Calculated properties

HSE06 run on monoclinic HfO2 (P21/c), Nb on Hf's site next to interstitial F (remark: Nb_Hf–F_i can rearrange into a lower defect; shallow levels aren't counted) finished: highest stable charge = 1 e, lowest stable charge = -2 e
HSE06+SOC run on PbTi2O5 (Pmmn), free holes finished: Seebeck coefficient at 300 K (doping 1e+18 per cm³) = 615 μV/K, Seebeck coefficient at 300 K (doping 1e+19 per cm³) = 418 μV/K, Seebeck coefficient at 300 K (doping 1e+20 per cm³) = 227 μV/K, Seebeck coefficient at 300 K (doping 1e+21 per cm³) = 74 μV/K